Simulation summary

At the DFT (r2SCAN) level, LiBiO3 (space group Pnna) shows a density of 7.18 g/cm³, an energy above competing phases of 12 meV/atom and a cohesive energy of 3.81 eV/atom.
According to DFT (r2SCAN), rhombohedral Ba3Tm4O9 (space group R3) has a density of 7.85 g/cm³ and an energy above competing phases of -7 meV/atom.
According to DFT (r2SCAN), trigonal NiCuSb2 (space group P-3m1) has a density of 8.31 g/cm³, an energy above competing phases of 14 meV/atom, a cohesive energy of 3.54 eV/atom and a states at Fermi level of 0.35 per eV per atom.
According to DFT-PBEsol, hexagonal niobium monocarbide (space group P-6m2) has a density of 7.683 g/cm³, a mean distance to the nearest neighbour of 2.257 Å, a lattice constant a of 3.028 Å, a lattice constant c of 2.855 Å and a mean distance from the C site to its 6 nearest neighbours of 2.257 Å. When NbC (cubic, Fm-3m) is measured, the density is 7.82 g/cm³ (298 K).